Simulation summary

Crystal, Space group, Case, Functional, Result, measured
MnFe4B2P, I4/mcm, -, DFT (r2SCAN), B–B nearest-neighbor distance 1.83 Å; shortest Fe–B bond length 2.16 Å; shortest Mn–B bond length 2.21 Å; shortest Fe–P bond length 2.34 Å, -
MnTiO3, R-3c, -, r2SCAN+U shifted to the HSE06 gap, long-wavelength limit of the optical refractive index n_∞ 2.34; clamped-ion dielectric permittivity ε(∞) 5.46; real part of the complex refractive index at 589 nm 2.46; long-wavelength Δn 0.034; Δn at 589 nm 0.034; constringence 14, "MnTiO3 (pyrophanite): refractive index 2.48 (at 589 nm, anisotropic crystal); MnTiO3 (pyrophanite, R-3): size of the birefringence 0.27 (at 589 nm)"
Ni6SiB, P4/mmm, -, r2SCAN+DMFT at 600 K with a fixed double counting, magnetic-ion contribution to the states at the poorer edge of the DMFT gap (0 if there is no gap or a wide band sets it) 0.00 %, -
BaPtInSn2, Imm2, -1.6% isotropic strain within the (001) plane, SG4, density of states N(E) averaged over approximately E_F ± 0.2 eV 0.383 states/eV per atom; strain energy E_s 4.150 meV atom⁻¹; mean in-plane normal stress in the tension-positive convention -1.503 GPa, -
Fe3CrO6, Ia-3, "double counting: following, kelvin: 600", PBEsol+DMFT at 600 K, magnetic-ion contribution to the states at the poorer edge of the DMFT gap (0 if there is no gap or a wide band sets it) 14 %, -
Bi6Zn3Fe4O24, P-1, -, r2SCAN+U, net magnetic moment μ 0.00 μB/atom, -
P6_3mc CuI(11-20) on top of I4/mmm SrO2(001), -, -, r2SCAN+rVV10 with HSE06 band edges, valence-band offset (CuI minus SrO2) 0.63 eV; conduction-band offset (CuI minus SrO2) -1.48 eV, -
La4Ni3RuSi4, P-4m2, -, DFT (r2SCAN), bulk elastic modulus 54 GPa, -
L10 FeNi, P4/mmm, "neutral V_Fe, Fe-rich conditions", DFT (r2SCAN), formation energy without structural relaxation 2.15 eV; change in total magnetization -1.8 μ_B, -
V2RuPt, C2/m, -, DFT (r2SCAN), bulk elastic modulus 240 GPa, -
P2/c InTaO4(010) on top of Pnma GeS(001), -, -, r2SCAN+rVV10 with HSE06 band edges, valence-band offset (InTaO4 minus GeS) -3.08 eV; conduction-band offset (InTaO4 minus GeS) 0.59 eV, -
NbPtPd4, P2/m, -, rev-vdW-DF2, cell volume per atom 15.4 A^3/atom, -